{"compound": "Nb2Ru", "space_group": "I4/mmm", "system": "(001)-oriented surface, 4.8 Å film", "method": "PBEsol+DMFT", "Sommerfeld coefficient γ [mJ/(mol K²)]": 12.870}
{"compound": "CoNiP", "space_group": "P4/nmm", "system": "+1.5% biaxial strain in the (100) plane", "method": "PBEsol+DMFT", "Sommerfeld coefficient γ [mJ/(mol K²)]": 1.494}